{"formula": "Ba3CaTe4", "sg": "P2/c", "xc": "r²SCAN+rVV10", "mean net atomic charge of Ba from Bader analysis [e]": 1.40, "mean net atomic charge of Ca from Bader analysis [e]": 1.51, "mean net atomic charge of Te from Bader analysis [e]": -1.43}
{"formula": "ordered Hf0.5Zr0.5O2", "sg": "Cmmm, no. 65", "case": "at 3 gigapascals", "xc": "DFT-r2SCAN", "wavenumber of the lowest-lying optical phonon at the Brillouin zone centre (negative if imaginary) [cm-1]": 110.0, "average κ_L at 300 K [W/(m K)]": 22.31, "isotropic average of the lattice thermal conductivity tensor at 300 K in the absence of isotopic disorder [W/(m K)]": 22.55}